Simulation summary

Y₂Rh₃AuHg₂ [Pmmm] was studied in r2SCAN+rVV10, where its energy relative to the most stable decomposition products equals -2 meV/atom, its cohesion energy equals 4.55 eV per atom and its DOS at E_F equals 0.16 per eV per atom.

Within r2SCAN+rVV10, CuMgMnPtSe₄ [P3m1] is found to have an energy relative to the most stable decomposition products of 35 meV/atom and a cohesion energy of 4.03 eV per atom.

TiNb3 [R-3m] was studied in r2SCAN, where its energy relative to the most stable decomposition products equals 24 meV/atom and its DOS at E_F equals 1.35 per eV per atom.

BiCrBPTe6 [P-1] was studied in r2SCAN+rVV10, where its energy relative to the most stable decomposition products equals 95 meV/atom.

GaTi3O6 [C2/m] was studied in r2SCAN+U, where its energy relative to the most stable decomposition products equals 37 meV/atom and its DOS at E_F equals 0.07 per eV per atom.

SmPt₃Ge [P4/nmm] was studied in r2SCAN, where its energy relative to the most stable decomposition products equals 19 meV/atom and its DOS at E_F equals 0.42 per eV per atom.

Within r2SCAN, KAu₃S₂ [P3̄m1] is found to have an energy relative to the most stable decomposition products of 28 meV/atom.

Within r2SCAN, ZrPt₃ [P6₃/mmc] is found to have an energy relative to the most stable decomposition products of 20 meV/atom and a DOS at E_F of 0.18 per eV per atom.

PbZrO₄ [P4̄2₁m] was studied in r2SCAN+rVV10, where its energy relative to the most stable decomposition products equals 27 meV/atom.

Th₄Ge₃Bi [Pm3̄m] was studied in r2SCAN+rVV10 (remark: with spin-orbit coupling), where its energy relative to the most stable decomposition products equals 71 meV/atom.